* SnBrF (P4/nmm, No. 129): r2SCAN+rVV10 conventional cell volume (Z = 2) 127.7 Å³
* TaNbAsP (Imm2): PBEsol volume of the conventional unit cell (8 atoms) 130.5 Å³, volume per atom 16.31 Å³
* Ti6Co8Ni8Si7 (Fm-3m, No. 225): r2SCAN conventional cell volume 1355 Å³, number of formula units Z 4
* ErNiAs (P63/mmc, No. 194): PBE volume of the unit cell 214.2 Å³, number of atoms in the cell 12